Computed values

monoclinic MgH2Cl2 (C2/m)
functional: r2SCAN+rVV10
formation energy: -1.33 eV/atom

tetragonal Ge3O4 (P4_2/mbc)
functional: DFT (r2SCAN)
formation energy: -1.50 eV/atom

L12 Pt3Zr (Pm-3m)
functional: vdW-DF2
formation energy: -1.01 eV/atom
observed: Pt3Zr (P63/mmc): formation enthalpy -552 kJ/mol, or -1.43 eV/atom (298 K)

cubic Au6CaSr (Pm-3)
functional: DFT (r2SCAN)
formation energy: -0.53 eV/atom

L12 Pt3Ti
functional: DFT-PBEsol
formation energy: -0.89 eV/atom

tetragonal GaY2Ge2 (P4/mbm)
functional: DFT (r2SCAN)
formation energy: -0.79 eV/atom

tetragonal InAu2Ti3 (P4/mmm)
functional: DFT (r2SCAN)
formation energy: -0.38 eV/atom

orthorhombic TaZr3 (Cmcm)
functional: DFT (r2SCAN)
formation energy: 0.12 eV/atom

trigonal HfTeS (P3m1)
functional: r2SCAN+rVV10
formation energy: -1.37 eV/atom

Mg2TiRh4Sn (P4/mmm)
functional: DFT (r2SCAN)
formation energy: -0.75 eV/atom

tetragonal Sn2TiZrSe2 (P4mm)
functional: SOGGA
formation energy: -0.78 eV/atom

tetragonal MnFr2Cl5 (I4mm)
functional: r2SCAN+U+rVV10
formation energy: -1.80 eV/atom

monoclinic Ga2CdSe2S2 (C2)
functional: r2SCAN+rVV10
formation energy: -0.78 eV/atom

monoclinic PtTi3Si4 (Pm)
functional: WC
remark: doubtful: it includes the strain energy of another functional's geometry
formation energy: -0.63 eV/atom

tetragonal SnMoTi2 (P4_2/mmc)
functional: DFT-PBEsol
formation energy: -0.25 eV/atom

L21 VRu2Ge
functional: r2SCAN+rVV10
formation energy: -0.44 eV/atom

tetragonal SnCa2GeO6 (I4/m)
functional: MACE-MPA-0 (machine-learned potential)
formation energy: -2.35 eV/atom

tetragonal RhLaAsF (P4/nmm)
functional: DFT (r2SCAN)
formation energy: -2.24 eV/atom

monoclinic MnLi4Si2S7 (Cc)
functional: DFT (r2SCAN)
formation energy: -1.21 eV/atom

monoclinic AlPt2Sr2 (C2/c)
functional: DFT (r2SCAN)
formation energy: -0.97 eV/atom

monoclinic Al3GaSr3 (C2/m)
functional: DFT (r2SCAN)
formation energy: -0.30 eV/atom

η-Ni3Ti (P6_3/mmc)
functional: r2SCAN-L
formation energy: -0.46 eV/atom
observed: formation enthalpy -140.3 kJ/mol

K2Tl3PuO6 (C2/m)
functional: DFT (r2SCAN)
formation energy: -1.72 eV/atom

rhombohedral CaSrO2 (R-3m)
functional: DFT (r2SCAN)
formation energy: -3.07 eV/atom